Computed values

an independent-particle absorption spectrum (r2SCAN, shifted to HSE06's gap) run on Li₂CuNbS₄ [No. 111] finished: optical birefringence at 589 nm = 0.244, index of refraction at 589 nm = 2.22, calculated absorption onset offset E_onset − E_g = 0.33 eV
PET-OMat run on DyMgPb [No. 139] finished: MLIP-predicted thermal pressure coefficient αK_T at 300 K = 2.23 MPa/K
r2SCAN meta-GGA run on beta-PbO₂ finished: daylight transmittance at a film thickness of 200 nm = 6 %
DFT (PBEsol) run on rock salt HfN finished: conduction-electron mean free path at 300 K = 6.029 nm
r2SCAN meta-GGA run on PdPtGe [No. 62] finished: calculated band gap = 0.00 eV
DFT (PBE) run on Ga₂AlPAs₂ [No. 156], +2.4% strain along [0001], no Poisson relaxation (remark: doubtful) finished: ε_s = 14.4
DFT-LDA run on fluorite-type PtAl2 [Fm-3m] (remark: without LO-TO splitting) finished: highest optical phonon frequency at Γ = 302 1/cm
DFT (PBEsol) run on LiMg₆MnO₈ [No. 123], neutral missing O atom (VO) (next to 2 Li and 4 Mg), calculated in a cell of 32 atoms finished: average DOS within approximately ±0.4 eV of the Fermi level = 0.103 states/eV per atom, spin polarization P close to the Fermi level = 36.31 %, net spin magnetic moment per cell = 8.019 Bohr magnetons, maximum site-projected spin moment = 3.594 Bohr magnetons
CHGNet 0.3.0 (machine-learned potential) run on Pb₂TiMnO₆ [No. 123], -1.6% [110] uniaxial strain finished: total energy per atom referenced to zero strain = 1.659 meV per atom, axial stress under uniaxial loading (tensile positive) = -2.759 GPa
DFT (PBE) run on inverse perovskite Ba₃PbO [No. 221] finished: formation energy = -1.36 eV/atom
SevenNet-l3i5+D3(BJ) (machine-learned potential) run on In3GaS4 [Cm], sheet, 1 layer finished: cleaving energy = 0.26 J m-2
r2SCAN meta-GGA run on Be₁₁Al₂C₇ [No. 160] finished: calculated band gap = 0.20 eV